DFT (r2SCAN) gives La3ZnIn2 [P-3m1] a calculated energy band gap of 0.0 eV.